First-principles data

Hg1 In1 Sb1 Se1 (space group R3m)
functional: r²SCAN
remark: doubtful: differences from other cells or methods may come from unequal k-meshes, smearings or other settings
mean linear thermal expansion coefficient at 300 K: 10.40 10⁻⁶/K
thermal expansion coefficient across the c axis at 300 K: 12.50 10⁻⁶/K
thermal expansion coefficient along the c axis at 300 K: 6.208 10⁻⁶/K
mean Grüneisen parameter at 300 K: 1.022

silicon ditelluride (space group I-42d)
functional: r²SCAN
remark: doubtful: two programs disagree under PBEsol
mean linear thermal expansion coefficient at 300 K: 9.196 10⁻⁶/K
mean Grüneisen parameter at 300 K: 0.425